{"formula": "NaSbH2Cl8", "sg": "C2/m", "xc": "r2SCAN+rVV10", "Sb 5s electron count per atom (filled states)": 1.3, "DOS-weighted average of E − E_VBM over occupied Sb 5s states [eV]": -10.06, "Sb 5p electron count per atom (filled states)": 2.2, "H 1s electron count per atom (filled states)": 0.4, "DOS-weighted average of E − E_VBM over occupied H 1s states [eV]": -4.83, "Cl 3p electron count per atom (filled states)": 5.4}